Computed values

- CaAg2O4 in I4_1/a, #88, Cl incorporated on the O sublattice: DD-RSH-CAM (remark: further charges may be stable) charge-state transition level (0/+1) referenced to the VBM 2.13 eV, donor ionization energy (0/+1) 0.84 eV
- Ta2FePtSn2 in I-42d, In on Sn's site: r2SCAN with HSE06 band edges acceptor ionization energy (−1/0) 0.10 eV, charge-state transition level (−1/0) under the CBM 1.30 eV
- SrCa8As6 in R-3, #148, native As interstitial: r2SCAN+rVV10 with HSE06 band edges charge-state transition level (0/+1) referenced to the VBM 0.74 eV, donor ionization energy (0/+1) 1.31 eV, acceptor ionization energy (−1/0) 0.76 eV, charge-state transition level (−1/0) under the CBM 1.29 eV, charge-state transition level (−3/−2) referenced to the VBM 1.55 eV, charge-state transition level (−3/−2) under the CBM 0.50 eV
- baddeleyite-type HfO2, Zr–H complex (Zr_Hf–H_i): PBE0 charge-state transition level (−1/+1) referenced to the VBM 4.41 eV
- cubic ZnS, Zn monovacancy: hybrid DFT (HSE06) (remark: the host may rearrange around v_Zn(+1)) charge-state transition level (0/+1) referenced to the VBM 0.16 eV, donor ionization energy (0/+1) 3.22 eV
- Ba3ZnNb2O9 in P-3m1, #164, Co incorporated on the Zn sublattice: r2SCAN with HSE06 band edges (remark: further charges may be stable) acceptor ionization energy (−1/0) 3.55 eV
- zinc-blende GaP, vacancy–vacancy complex (V_Ga–V_P): DFT (r2SCAN) charge-state transition level (+1/+2) referenced to the VBM -0.11 eV, charge-state transition level (0/+1) referenced to the VBM 0.18 eV, charge-state transition level (−2/0) referenced to the VBM 0.69 eV, charge-state transition level (−3/−2) referenced to the VBM 1.66 eV
- olivine-type Mg2SiSe4, antisite Se on the Si sublattice: hybrid DFT (HSE06) charge-state transition level (+1/+2) referenced to the VBM 0.17 eV, charge-state transition level (+1/+2) under the CBM 2.89 eV, charge-state transition level (0/+1) referenced to the VBM 0.73 eV, donor ionization energy (0/+1) 2.34 eV, acceptor ionization energy (−1/0) 1.66 eV, charge-state transition level (−1/0) under the CBM 1.41 eV
- MgBeO2 in Pna2_1, #33, Al incorporated on the Be sublattice: DD-RSH-CAM charge-state transition level (−1/+1) referenced to the VBM 8.20 eV, charge-state transition level (−1/+1) under the CBM 0.50 eV
- NaZnP in P4/nmm, #129, P monovacancy: DD-RSH-CAM (remark: further charges may be stable) charge-state transition level (+1/+2) referenced to the VBM 0.07 eV, charge-state transition level (+1/+2) under the CBM 2.09 eV, charge-state transition level (0/+1) referenced to the VBM 1.45 eV, donor ionization energy (0/+1) 0.70 eV, acceptor ionization energy (−1/0) 1.59 eV, charge-state transition level (−1/0) under the CBM 0.56 eV
- SiS2-type BeCl2, Li incorporated on the Be sublattice: r2SCAN+rVV10 with HSE06 band edges (remark: further charges may be stable) acceptor ionization energy (−1/0) 2.67 eV, charge-state transition level (−1/0) under the CBM 5.19 eV
- Mg2ZnO3 in Cmc2_1, #36, interstitial H atom: hybrid DFT (HSE06) charge-state transition level (−1/+1) referenced to the VBM 3.89 eV, charge-state transition level (−1/+1) under the CBM 0.40 eV
- Sr3ZnPtO6 in R-3c, #167, antisite Zn on the Pt sublattice: r2SCAN with HSE06 band edges (remark: further charges may be stable) charge-state transition level (−2/−1) referenced to the VBM 1.32 eV, charge-state transition level (−2/−1) under the CBM 3.07 eV
- CsNbB2O6 in Pmn2_1, #31, Ti incorporated on the Nb sublattice: r2SCAN with HSE06 band edges charge-state transition level (+1/+2) referenced to the VBM 0.76 eV, charge-state transition level (+1/+2) under the CBM 4.06 eV, charge-state transition level (0/+1) referenced to the VBM 1.43 eV, donor ionization energy (0/+1) 3.38 eV
- Dy3AgGeS7 in P6_3, #173, Fe incorporated on the Dy sublattice: hybrid DFT (HSE06) (remark: 4f levels left out) charge-state transition level (0/+2) referenced to the VBM 0.34 eV, charge-state transition level (0/+2) under the CBM 2.59 eV, acceptor ionization energy (−1/0) 0.50 eV, charge-state transition level (−1/0) under the CBM 2.43 eV, charge-state transition level (−2/−1) referenced to the VBM 2.77 eV, charge-state transition level (−2/−1) under the CBM 0.16 eV
- cubic Y2O3, Zn incorporated on the Y sublattice: PBE0 (remark: some electrons of Zn_Y(-3) may be the host's own) charge-state transition level (−3/−1) referenced to the VBM 5.73 eV
- Ba2LaTaO6 in C2/m, #12, Ta monovacancy: r2SCAN with HSE06 band edges (remark: further charges may be stable) charge-state transition level (−4/−3) referenced to the VBM 2.34 eV, charge-state transition level (−4/−3) under the CBM 2.76 eV, charge-state transition level (−5/−4) referenced to the VBM 2.35 eV, charge-state transition level (−5/−4) under the CBM 2.75 eV
- C in Fd-3m, #227, interstitial Al atom: r2SCAN with HSE06 band edges charge-state transition level (+2/+3) referenced to the VBM 0.67 eV, charge-state transition level (+2/+3) under the CBM 4.63 eV, charge-state transition level (+1/+2) referenced to the VBM 1.63 eV, charge-state transition level (+1/+2) under the CBM 3.68 eV
- zinc-blende AlAs in F-43m, Si on Al's site next to Te on As's site: DFT (r2SCAN) charge-state transition level (0/+2) referenced to the VBM 1.08 eV
- C18H12Lu2O14 in P-1, #2, C monovacancy, 2i position, fractional coordinates 0.13, 0.45, 0.08: r2SCAN+rVV10 with HSE06 band edges (remark: further charges may be stable) charge-state transition level (0/+1) referenced to the VBM 0.46 eV, donor ionization energy (0/+1) 3.87 eV, acceptor ionization energy (−1/0) 4.12 eV, charge-state transition level (−1/0) under the CBM 0.20 eV
- CdAlSbS in R3m, #160, Ni incorporated on the Al sublattice: r2SCAN+rVV10 with HSE06 band edges acceptor ionization energy (−1/0) 0.57 eV, charge-state transition level (−1/0) under the CBM 0.48 eV
- ZrO2 in P42/nmc, interstitial Al: r2SCAN with HSE06 band edges (remark: further charges may be stable) charge-state transition level (+2/+3) referenced to the VBM 4.86 eV, charge-state transition level (+2/+3) under the CBM 0.85 eV, charge-state transition level (+1/+2) referenced to the VBM 5.05 eV, charge-state transition level (+1/+2) under the CBM 0.65 eV
- In2Ge2O7 in Fd-3m, #227, interstitial H atom: hybrid DFT (HSE06) charge-state transition level (0/+1) referenced to the VBM 3.09 eV, donor ionization energy (0/+1) 0.00 eV
- antiperovskite Ca3BiN in Pm-3m, #221, O incorporated on the N sublattice: hybrid DFT (HSE06) charge-state transition level (0/+1) referenced to the VBM 1.05 eV, donor ionization energy (0/+1) 0.00 eV